DFT results

## F5KNp (space group C2/c, #15)
r2SCAN+U results
net magnetic moment: 0.0 μB/atom

## AsCo2GeSr (space group I4mm, #107)
r2SCAN meta-GGA results
elastic constant (C11): 175 GPa
elastic constant (C12): 23.6 GPa
elastic constant (C13): 48.6 GPa
elastic constant (C33): 71.8 GPa
elastic constant (C44): 59.4 GPa
elastic constant (C66): 55.0 GPa

## (001) La11O24Y5 surface (space group C2, #5), top layer LaO2, then La2O, from the bulk band edges
r2SCAN meta-GGA results
surface electron affinity: 0.6 eV

## a-SbS (atomic ratio Sb:S = 27:73)
r2SCAN+rVV10 results
density: 3.458 g/cm³
mean bond length: 2.391 Å

## (010) AsAu2RbS4 surface (space group I222, #23), t_film = 11.8 Å
GAM results
surface ionization energy: 5.8 eV

## LaMo2N6Y (space group P1, #1)
r2SCAN meta-GGA results
net magnetic moment: 0.0 μB/atom

## beta-gallium sesquioxide (space group C2/m, #12), defect pair of the Li interstitial and a N-on-O substitution
HSE06 hybrid DFT results
remark: shallow levels aren't counted
highest stable charge: 2 e
lowest stable charge: 0 e

## trigonal caesium antimony chloride (space group P321, #150)
DFT (PBE) results
formation energy: -1.5 eV/atom

## OsSbSe (space group P21/c), As on Se's site, in the growth that favours it most
r2SCAN with HSE06 band edges results
remark: further charges may be stable
formation energy with Fermi level in mid gap: -0.17 eV

## BaNi2V2O8 (barium nickel vanadate) (space group R-3, #148), (01-15) face, top layer O, then 2 O, from the bulk band edges
HSE06 hybrid DFT results
surface electron affinity: 3.8 eV

## CoGa3Ni12 (space group P4/mmm, #123)
r2SCAN + SOC results
spin magnetisation: 0.49 T

## La8SnBi3Te4 (space group R-3m)
r2SCAN+rVV10 results
field gradient Vzz (Sn): 1.50 ×10²¹ V/m²
field gradient's asymmetry (Sn): 0.00
field gradient Vzz (Bi): 4.36 ×10²¹ V/m²
field gradient's asymmetry (Bi): 0.52
quadrupole coupling size (Bi): 44.5 MHz
highest NQR line (Bi): 7.24 MHz

## GeTa2O6 (space group Cc), N on O's site, site 4a at 0.42 0.42 0.08
r2SCAN with HSE06 band edges results
transition level below conduction band (+3/+2): 2.87 eV
transition level above valence band (+2/+1): 0.57 eV
transition level below conduction band (+2/+1): 2.73 eV
transition level above valence band (0/-1): 1.17 eV
transition level below conduction band (0/-1): 2.13 eV

## FeGaInO4 (space group Imma, #74)
r2SCAN+U results
mean electron effective mass: 0.29 m_e

## Ga9La3Zn2 (space group Immm, #71)
r2SCAN meta-GGA results
bulk modulus: 73 GPa

## InSnBi (space group Cm)
LDA (VWN) results
density of states within about 0.2 eV of the Fermi level: 0.507 states/eV per atom
mean Fermi velocity: 8.191 10⁵ m/s

## Ag3Al4Y2Zn (space group P-4m2, #115)
r2SCAN meta-GGA results
bulk modulus: 90 GPa

## MoAsSe2 (space group P3)
HSE06 hybrid DFT results
computed band gap: 1.0 eV

## Al3IrLa (space group I4mm, #107)
r2SCAN meta-GGA results
shear modulus: 39.0 GPa
Young's modulus: 103 GPa
Poisson ratio: 0.32
density: 6.76 g/cm³
hydrostatic bulk modulus: 95.1 GPa
universal anisotropy index: 0.12

## CGe2Pb2Sn (space group I-4m2, #119)
HSE06 hybrid DFT results
lowest optical phonon at the zone centre (negative if imaginary): 41.41 cm⁻¹

## Na2BaCrO5 (space group I4/mcm)
r2SCAN meta-GGA results
remark: the magnetic order is undecided
largest atomic moment: 0.08 μB
magnetisation: 0.00 T
size of the spin polarisation at Fermi level: 94 %
lead of parallel spins over the best other order: 0.0 meV per magnetic atom

## K3SbSeS3 (space group R3c), at 300 K
r2SCAN+rVV10 results
median free path (heat carriers): 2.0 nm
median speed (heat carriers): 1.3 km/s
median lifetime (heat carriers): 1.6 ps

## Na3TmSc2Se6 (space group C2/m)
r2SCAN meta-GGA results
electron density of states mass: 1.7 m_e
effective density of conduction states at 300 K: 5.4e+19 per cm³
distance to the next conduction band: 0.19 eV
hole mass: 0.64 m_e
hole density of states mass: 1.4 m_e
effective density of valence states at 300 K: 4.1e+19 per cm³

## Mg2Ni3Sb (space group R-3m, #166)
r2SCAN meta-GGA results
remark: metallic, and in good metals electrons carry most of the heat
bulk over shear modulus: 1.97
longitudinal sound speed: 5.58 km/s
transverse sound speed: 3.07 km/s
mean sound speed: 3.42 km/s
Debye temperature: 414 K
minimum lattice thermal conductivity: 1.1 W/(m K)

## B3F3H3N3 (space group R-3c, #167)
r2SCAN+rVV10 results
bulk modulus: 18 GPa

## tantalum nitride (10-10) (P-6m2)/CuBS2 (110) (I-42d)
r2SCAN+rVV10 with HSE06 band edges results
remark: this method failed a lab check: a barrier's change between two metals on one substrate
electron barrier: 2.05 eV
hole barrier: 0.69 eV

## TbPtP (space group F-43m)
DFT (PBEsol) results
remark: without LO-TO splitting
highest zone-center phonon frequency: 195 cm-1

## BrClTi (space group R3m, #160)
HSE06+D3 results
formation energy: -1.6 eV/atom

## AsHfScSi (space group R3m, #160)
r2SCAN meta-GGA results
net magnetic moment: 0.0 μB/atom

## (110) Cd2OS surface (space group I-42d, #122), t_film = 7.7 Å
HSE06 hybrid DFT results
surface energy: 0.5 J/m2

## (10-10) Pd6ScSn2 surface (space group P-62m, #189), t_film = 19.4 Å
DFT (PBEsol) results
surface energy: 1.3 J/m2

## cubic perovskite CoH3Mg
r2SCAN meta-GGA results
field gradient Vzz (Mg): 0.00 ×10²¹ V/m²
field gradient Vzz (Co): 0.00 ×10²¹ V/m²
field gradient Vzz (H): 1.18 ×10²¹ V/m²
field gradient's asymmetry (H): 0.00
quadrupole coupling size (H): 0.082 MHz
highest NQR line (H): 0.061 MHz